DFT results

Crystal	Symmetry	experimental value	Theory	Result
Li2AgBiF6	R3	-	r²SCAN shifted to the HSE06 gap with spin–orbit coupling	refractive index extrapolated to infinite wavelength 1.70; electronic contribution to the dielectric constant 2.89; refractive index at 589 nm 1.73; optical anisotropy Δn in the long-wavelength limit 0.027; 589 nm birefringence 0.029; constringence 40
NaCaB5O6(OH)6·5H2O	P-1	refractive index = 1.504 (ulexite, single crystal, at 589 nm, single listed index), size of the birefringence = 0.029 (ulexite, single crystal, at 589 nm)	r²SCAN+rVV10 shifted to the HSE06 gap	refractive index extrapolated to infinite wavelength 1.52; electronic contribution to the dielectric constant 2.30; refractive index at 589 nm 1.53; optical anisotropy Δn in the long-wavelength limit 0.030; 589 nm birefringence 0.031; constringence 90
francium manganese bromide (Fr3MnBr5)	I4/mcm	-	r²SCAN+U+rVV10 shifted to the HSE06 gap	refractive index extrapolated to infinite wavelength 1.74; electronic contribution to the dielectric constant 3.03; refractive index at 589 nm 1.77; optical anisotropy Δn in the long-wavelength limit 0.001; 589 nm birefringence 0.001; constringence 35
GdErO2Se	P3m1	-	r²SCAN shifted to the HSE06 gap	refractive index extrapolated to infinite wavelength 2.25; electronic contribution to the dielectric constant 5.08; refractive index at 589 nm 2.33; optical anisotropy Δn in the long-wavelength limit 0.040; 589 nm birefringence 0.042; constringence 24
cesium rubidium palladium sulfide (CsRbPdS2)	Imm2	-	r²SCAN+rVV10 shifted to the HSE06 gap	refractive index extrapolated to infinite wavelength 2.28; electronic contribution to the dielectric constant 5.21; refractive index at 589 nm 2.46; optical anisotropy Δn in the long-wavelength limit 0.569; 589 nm birefringence 0.784; direct absorption edge (α = 1 μm⁻¹) 2.90 eV
KBe2PH2	Cmcm	-	r²SCAN shifted to the HSE06 gap	refractive index extrapolated to infinite wavelength 2.06; electronic contribution to the dielectric constant 4.25; refractive index at 589 nm 2.14; optical anisotropy Δn in the long-wavelength limit 0.100; 589 nm birefringence 0.122; constringence 18
C22H22N6O4	P-1	-	r²SCAN+rVV10 shifted to the HSE06 gap	refractive index extrapolated to infinite wavelength 1.77; electronic contribution to the dielectric constant 3.13; refractive index at 589 nm 1.82; optical anisotropy Δn in the long-wavelength limit 0.222; 589 nm birefringence 0.244; constringence 21
silver manganese vanadium oxide (AgMnV2O7)	C2	-	r²SCAN+U shifted to the HSE06 gap	refractive index extrapolated to infinite wavelength 2.31; electronic contribution to the dielectric constant 5.32; refractive index at 589 nm 2.62; optical anisotropy Δn in the long-wavelength limit 0.323; 589 nm birefringence 0.693; direct absorption edge (α = 1 μm⁻¹) 1.86 eV